Compound & Method & Remark & Vibrational entropy at 300 K [k_B per atom] & Zero-point vibrational energy (ZPVE) [meV atom⁻¹] \\
\hline
amorphous Hf$_{0.5}$Al$_{0.25}$La$_{0.25}$O$_{x}$N$_{y}$ (N/(N+O) = 0.11) & r2SCAN+rVV10 & a learned potential made the glass & 2.45 & 68.4 \\
amorphous B$_{22}$Cu$_{56}$P$_{22}$ & r²SCAN & a learned potential made the glass & 3.43 & 49.6 \\
amorphous Ge$_{32}$Te$_{68}$ & r2SCAN+rVV10 & a learned potential made the glass & 5.70 & 19.9 \\
amorphous Si$_{0.62}$B$_{0.17}$Y$_{0.11}$Al$_{0.1}$O$_{x}$N$_{y}$ (N/(N+O) = 0.2) & r2SCAN+rVV10 & a learned potential made the glass & 1.61 & 105 \\
amorphous C$_{0.58}$H$_{0.32}$B$_{0.1}$ (2.536 g/cm3) & r2SCAN+rVV10 & a learned potential made the glass; the glass is under strong stress & 0.455 & 217 \\
amorphous Zr$_{0.87}$Y$_{0.13}$O$_{1.935}$ & r2SCAN+rVV10 & a learned potential made the glass & 2.29 & 67.3 \\
B$_{25}$Fe$_{70}$Ni$_{5}$ glass & r²SCAN & a learned potential made the glass & 2.87 & 51.6 \\
amorphous As$_{12}$Se$_{88}$ & r2SCAN+rVV10 & a learned potential made the glass & 5.33 & 24.5 \\